Calculated properties

Calculations on Sr₃Mg₃Mn₂Pt₄O₁₈ (space group C2/m, monoclinic) (temperature: 300) with Boltzmann equation in r²SCAN yield a mean width of the phonons, as a share of their frequency, in r2SCAN at 300 K of 1.0 % and a share of the lattice thermal conductivity that is tunnelling between modes at 300 K by the Boltzmann equation in r2SCAN of 3.32 %.